{"compound": "tetragonal Ga4PbSr2Zn3", "space_group": "#115", "system": "+0.8% uniaxial strain along [110]", "method": "PET-MAD-S 1.6 (machine-learned potential)", "volume [Å³ per atom]": 22.0}
{"compound": "CsNbB2O6", "space_group": "Pmn21", "system": "F on O's site, site 2a at 0 0.94 0.39, in the growth that favours it most", "method": "r²SCAN with HSE06 band edges", "remark": "further charges may be stable; Its formation energy is below zero at every Fermi level, so either the crystal takes up this defect in bulk, or a competing phase that would limit it isn't listed", "formation energy with Fermi level in mid gap [eV]": -1.42}
{"compound": "rhombohedral AgAl3", "space_group": "#166", "method": "DFT (r2SCAN)", "field gradient Vzz (Ag) [×10²¹ V/m²]": 0.75, "field gradient's asymmetry (Ag)": 0.00}
{"compound": "Ir9Zn5GaSi3", "space_group": "P-6m2", "method": "DFT (r2SCAN)", "volume [Å³ per atom]": 13.7}
{"compound": "orthorhombic Ho2PbS4", "space_group": "#62", "method": "DFT (r2SCAN)", "nearest neighbours (Ho–S) [Å]": 2.67, "nearest neighbours (Pb–S) [Å]": 2.96}
{"compound": "cubic AlCoRuTi", "space_group": "#216", "method": "DFT-PBEsol", "bulk modulus [GPa]": 218}
{"compound": "tetragonal Sb3ZnZr2", "space_group": "#115", "method": "DFT (r2SCAN)", "remark": "metallic, and in good metals electrons carry most of the heat", "bulk over shear modulus": 1.75, "longitudinal sound speed [km/s]": 4.69, "transverse sound speed [km/s]": 2.67, "mean sound speed [km/s]": 2.97, "Debye temperature [K]": 313, "minimum lattice thermal conductivity [W/(m K)]": 0.70}
{"compound": "monoclinic BaSr2Zn2", "space_group": "#15", "method": "DFT (r2SCAN)", "bulk modulus [GPa]": 15}
{"compound": "K6HfF12", "space_group": "R-3", "method": "hybrid DFT (HSE06)", "calculated gap of one spin [eV]": 8.89}
{"compound": "hexagonal Ru(10-11)/monoclinic ScAl3N4(010) [wurtzite (11-20)] interface", "method": "r²SCAN+rVV10", "shortest distance across [Å]": 2.11, "interface dipole [eV]": 1.53}
{"compound": "orthorhombic AlCu3Ti", "space_group": "#63", "method": "DFT (r2SCAN)", "remark": "metallic, and in good metals electrons carry most of the heat", "bulk over shear modulus": 2.39, "longitudinal sound speed [km/s]": 5.89, "transverse sound speed [km/s]": 3.05, "mean sound speed [km/s]": 3.42, "Debye temperature [K]": 433, "minimum lattice thermal conductivity [W/(m K)]": 1.2}
{"compound": "monoclinic Au3F18Sb2", "space_group": "#14", "method": "r²SCAN+rVV10", "bulk modulus [GPa]": 29}
{"compound": "galenobismutite (Bi2PbS4)", "method": "perturbation theory (r²SCAN)", "electronic permittivity, as AMSET was given it": 12.2}
{"compound": "rhombohedral Co8Y3Zn", "space_group": "#160", "method": "DFT (r2SCAN)", "log moment slope with log volume": 1.02, "hydrostatic bulk modulus [GPa]": 117}
{"compound": "monoclinic Cs2Mo5O16", "space_group": "#15", "method": "r²SCAN shifted to the HSE06 gap", "onset of direct absorption at 1 per μm [eV]": 4.62, "calculated onset above band gap [eV]": 0.24, "onset of direct absorption at 10 per μm [eV]": 4.96, "direct absorption at 589 nm [per μm]": 0.00, "efficiency of an ideal solar cell 0.5 μm thick by direct absorption [%]": 0.0}
{"compound": "tetragonal AgAl2CuS4", "space_group": "#121", "system": "conduction electrons", "method": "r²SCAN + spin-orbit coupling", "highest power factor over relaxation time (300 K) [×10¹⁰ W/(m K² s)]": 2.1, "highest power factor over relaxation time (600 K) [×10¹⁰ W/(m K² s)]": 5.6, "highest power factor over relaxation time (900 K) [×10¹⁰ W/(m K² s)]": 14}
{"compound": "Si(111)–LaTe interface", "method": "r²SCAN with HSE06 band edges", "remark": "this method failed its lab check", "electron barrier [eV]": 0.70, "hole barrier [eV]": 0.41}
{"compound": "tetragonal Bi3GaMn2", "space_group": "#115", "method": "DFT (LDA)", "density of states within about 0.2 eV of the Fermi level [states/eV per atom]": 0.674, "spin polarisation near the Fermi level [%]": -41.25, "largest spin moment on one atom [μB]": 3.559}
{"compound": "Rb2Pd3ZrS6", "space_group": "Fmmm", "method": "DFT (r2SCAN)", "field gradient Vzz (Zr) [×10²¹ V/m²]": -5.50, "field gradient's asymmetry (Zr)": 0.05, "quadrupole coupling size (Zr) [MHz]": 23.4, "highest NQR line (Zr) [MHz]": 7.02}
{"compound": "tetragonal NbTe4(100)/rhombohedral Sr2NBr(0001) interface", "method": "r²SCAN+rVV10", "shortest distance across [Å]": 3.40, "interface dipole [eV]": 0.23}
{"compound": "Pb3Al2F12", "space_group": "P21/c", "method": "DFT (r2SCAN)", "nearest neighbours (Al–F) [Å]": 1.76, "nearest neighbours (Pb–F) [Å]": 2.29}
{"compound": "rhombohedral GeP3Sc8Te4", "space_group": "#166", "method": "DFT (r2SCAN)", "interband ε2 (0.5 eV)": 2.0, "interband ε2 (0.75 eV)": 1.4, "interband ε2 (1 eV)": 2.9, "interband ε2 (1.25 eV)": 5.4, "interband ε2 (1.5 eV)": 11, "interband ε2 (2 eV)": 11}
{"compound": "rhombohedral AISe", "space_group": "#166", "system": "(10-11)-oriented surface, top layer half a layer of Ag, then Se", "method": "DFT (r2SCAN)", "tensile surface stress averaged over directions [N/m]": -0.3}
{"compound": "cubic AuCs2F6K", "space_group": "#225", "method": "DFT (r2SCAN)", "nearest neighbours (Au–F) [Å]": 2.12, "nearest neighbours (K–F) [Å]": 2.52, "nearest neighbours (Cs–F) [Å]": 3.29}